MACE-MPA-0+D3(BJ) (machine-learned potential) gives Sn2ZnO3 [P4/nmm] a unit cell volume (12 atoms) of 204.0 Å³ and a volume per atom of 17.00 Å³.
r2SCAN predicts that In7Pb2 [P-31m] has a cell volume V of 247.9 Å³ and a number of atoms in the cell of 9.
PET-OMAD-S (machine-learned potential) predicts that LaCu4Ga [Cmmm] has a conventional cell volume (Z = 2) of 189.1 Å³.
PET-OMat-S (machine-learned potential) predicts that NbSi5C6 [P3m1] has a conventional cell volume (12 atoms) of 133.6 Å³.
r2SCAN gives NbPd7 [I4/mmm] a unit-cell volume of 241.9 Å³, a number of formula units Z of 2 and a volume per atom of 15.12 Å³.
r2SCAN predicts that BaMo2O7 (barium dimolybdate) [Cmc2_1] has a unit-cell volume (40 atoms) of 580.0 Å³ and a volume per atom of 14.50 Å³.
SevenNet-0 (machine-learned potential) gives BaCu6As2 [P4/mmm] a volume of the conventional unit cell (9 atoms) of 156.0 Å³.
MACE-MPA-0 (machine-learned potential) gives BaNbAuAs2 [I-4m2] a unit-cell volume (10 atoms) of 245.2 Å³.
LDA gives SnGeSSe [Pmmn] a unit cell volume of 177.2 Å³ and a number of atoms in the cell of 8.
r2SCAN gives Zr8O [Fm-3m] a conventional cell volume (Z = 4) of 753.1 Å³.
PBEsol predicts that SnGe2SiTe4S4 [P2] has a volume of the unit cell (12 atoms) of 352.5 Å³.
PBE predicts that cubic perovskite strontium zirconate has a volume of the unit cell of 72.25 Å³ and a number of atoms in the cell of 5.
PET-OMAD-S+D3(BJ) (machine-learned potential) gives Bi2SeTe2 [C2/m] a volume of the conventional unit cell of 298.1 Å³ and a number of formula units Z of 2.
HSE06 gives AlB2-type lutetium diboride a volume of the unit cell (Z = 1) of 33.61 Å³.
r2SCAN+U predicts that LiFe4CrO8 [C2/m] has a conventional cell volume of 287.3 Å³ and a number of formula units Z of 2.
r2SCAN gives GaAl5P3As3 [P3m1] a cell volume (Z = 1) of 259.9 Å³.
r2SCAN+rVV10 gives S4I2O15 [P1] a cell volume V of 297.2 Å³ and a number of formula units Z of 1.
r2SCAN predicts that AlB2-type NbB2 [P6/mmm] has a volume of the conventional unit cell of 27.69 Å³, a number of formula units Z of 1 and a volume per atom of 9.230 Å³.
r2SCAN+rVV10 predicts that Cs2Sb3 [Fmmm] has a unit cell volume (40 atoms) of 1884 Å³.
r2SCAN predicts that TiNbCo4 [F-43m] has a volume of the unit cell (24 atoms) of 303.0 Å³.
PBEsol predicts that PtNi6Au [P4/mmm] has a volume of the unit cell of 94.81 Å³ and a number of atoms in the cell of 8.
PBEsol gives Ru2RhCo4 [Cm] a unit cell volume (Z = 2) of 165.7 Å³.
CHGNet 0.3.0 (machine-learned potential) predicts that MgBe2N2 [P-3m1] has a unit cell volume of 38.68 Å³ and a number of formula units Z of 1.
r2SCAN predicts that BaCaTi2O6 [Pmc2_1] has a unit cell volume of 244.6 Å³ and a number of atoms in the cell of 20.
PBEsol gives V3WAl2C2 [P3m1] a conventional cell volume (Z = 1) of 96.46 Å³ and a volume per atom of 12.06 Å³.
r2SCAN gives LiLa2VO6 [P2_1/c] a unit cell volume of 233.8 Å³, a number of atoms in the cell of 20 and a volume per atom of 11.69 Å³.
PBEsol predicts that Y2Ni6B [Fm-3m] has a cell volume (36 atoms) of 460.8 Å³.
rev-vdW-DF2 predicts that RbNb2O5 [Cmmm] has a unit-cell volume of 205.9 Å³ and a number of atoms in the cell of 16.
PBEsol gives RbAg2RhF6 [R-3] a cell volume V (hexagonal axes, Z = 3) of 492.1 Å³.
vdW-DF-cx gives Lu5Si3 [P6_3/mcm] a unit cell volume (Z = 2) of 348.6 Å³.
GAM predicts that Y4Co2Pt2BC [I4/mmm] has a volume of the conventional unit cell (20 atoms) of 368.7 Å³.
r2SCAN+rVV10 predicts that CsTlTe3 [Imm2] has a unit cell volume of 385.3 Å³ and a number of formula units Z of 2.